Simulation summary

Q: What does r2SCAN+rVV10 give for tetragonal BaSrInO3Cl (P4/nmm, tetragonal)?
A: The hydrogenic donor binding energy is 30.51 meV, the effective donor Bohr radius aD is 14.5 Å and the static dielectric constant for point-charge screening is 16.3.

Task: estimate the r2SCAN+rVV10 result for orthorhombic CuHg2AlTe4 (Pmn2_1, orthorhombic).
Answer: hydrogenic donor binding energy 3.4 meV, effective donor Bohr radius aD 136.5 Å and static dielectric constant for point-charge screening 15.4